DFT results

According to SevenNet-0 (machine-learned potential), Nb5VW4 in P4/mmm has a unit cell volume of 168.3 Å³, a number of atoms in the cell of 10 and a volume per atom of 16.83 Å³. According to r2SCAN, MgMo2Se4 in Fd-3m (remark: not the ground state) has a unit cell volume (56 atoms) of 1338 Å³. According to Stillinger-Weber (force field), HgZn3SeTe3 in #38 has a unit cell volume of 448.9 Å³ and a number of formula units Z of 2. According to LDA, PtHgPb in #74 has a unit cell volume (Z = 4) of 255.7 Å³.